Calculated properties

r2SCAN+rVV10 run on AgIn3Bi in P21/m finished: cell volume V (Z = 2) = 253.5 Å³
vdW-DF3-opt1 run on HgAsP in P3m1, #156 finished: cell volume V = 73.45 Å³, number of atoms in the cell = 3
rMS-RPBEl run on KNaTeBr6 in P312, #149 finished: cell volume V = 384.0 Å³, number of formula units Z = 1
r2SCAN+rVV10 run on C3H6AuIN2S in P21/c, #14 finished: cell volume V = 719.0 Å³, number of formula units Z = 4
MS-PBEl run on Mg4Sb2O in I4/mmm, #139 finished: cell volume V = 274.6 Å³, number of atoms in the cell = 14, volume per atom = 19.61 Å³
SevenNet-l3i5 (machine-learned potential) run on Hf2RuNi in Fm-3m finished: cell volume V = 268.0 Å³, number of formula units Z = 4, volume per atom = 16.75 Å³
r2SCAN+D3(BJ) run on SrBr2 in R-3m finished: cell volume V (hexagonal axes, Z = 6) = 657.1 Å³
PBEsol run on AgLiZnTe2 in P3m1, #156 finished: cell volume V = 118.5 Å³, number of formula units Z = 1
PW91 run on rock-salt ScN finished: cell volume V = 91.62 Å³, number of formula units Z = 4
r2SCAN+rVV10 run on BaRh2Sb in P63/mmc, #194 finished: cell volume V (8 atoms) = 194.7 Å³
PBE run on CoOs2Be3 in P63/mmc, #194 finished: cell volume V (12 atoms) = 120.7 Å³, volume per atom = 10.06 Å³
PW91 run on LiNbF6 in R-3 finished: cell volume V (hexagonal axes, 24 atoms) = 374.0 Å³, volume per atom = 15.58 Å³
r2SCAN run on InBGaAl2P5 in R3m, #160 finished: cell volume V (hexagonal axes) = 592.2 Å³, number of formula units Z = 3
r2SCAN run on BeGeAs2 in I-42d, #122 finished: cell volume V (Z = 4) = 316.3 Å³
r2SCAN run on AcThN2 in R-3m, #166 finished: cell volume V (hexagonal axes, 12 atoms) = 227.5 Å³, volume per atom = 18.96 Å³
r2SCAN run on Pd8SeS in P-4, #81 finished: cell volume V = 154.0 Å³, number of atoms in the cell = 10
HSE06 run on Ba2LaTaO6 in R-3, #148 finished: cell volume V (hexagonal axes) = 483.1 Å³, number of atoms in the cell = 30
MACE-MPA-0 (machine-learned potential) run on CoNiAl4O8 in F-43m, #216 (remark: not the ground state) finished: cell volume V (56 atoms) = 548.8 Å³
HSE06 run on Si2CAs4 in Aea2, #41 finished: cell volume V (28 atoms) = 671.1 Å³
PBE+D3(BJ) run on strontiofluorite (SrF2) finished: cell volume V (Z = 4) = 197.4 Å³
PET-MAD-S 1.6 (machine-learned potential) run on Ga2Se5 in I4/m, #87 finished: cell volume V = 353.5 Å³, number of formula units Z = 2
r2SCAN run on Sc8P3Te3S in R-3m finished: cell volume V (hexagonal axes) = 1009 Å³, number of formula units Z = 3, volume per atom = 22.42 Å³
r2SCAN run on Fr2RbLuF6 in Fm-3m, #225 finished: cell volume V (40 atoms) = 893.6 Å³
r2SCAN+U+rVV10 run on MnSn2(BO3)2 in C2/m, #12 finished: cell volume V (Z = 2) = 289.3 Å³
r2SCAN+rVV10 run on GeSb2S4 in I-4m2 finished: cell volume V = 318.3 Å³, number of atoms in the cell = 14
r2SCAN run on LiCoPdF6 in P42nm, #102 finished: cell volume V (18 atoms) = 207.9 Å³
r2SCAN+U run on MnReF6 in R-3, #148 finished: cell volume V (hexagonal axes) = 340.1 Å³, number of formula units Z = 3, volume per atom = 14.17 Å³
HSE06+D3(BJ) run on AgAuBr3Cl in Cc finished: cell volume V (24 atoms) = 634.1 Å³
SevenNet-0 (machine-learned potential) run on La3P2Se in C2/m, #12 finished: cell volume V (12 atoms) = 337.7 Å³
rVV10 run on face-centered cubic Cu finished: cell volume V = 48.48 Å³, number of atoms in the cell = 4
r2SCAN run on Pt7AuO16 in P-1, #2 finished: cell volume V (24 atoms) = 260.6 Å³
r2SCAN run on Ni2Cu3Zn4Ga in P4/mmm, #123 finished: cell volume V (10 atoms) = 121.6 Å³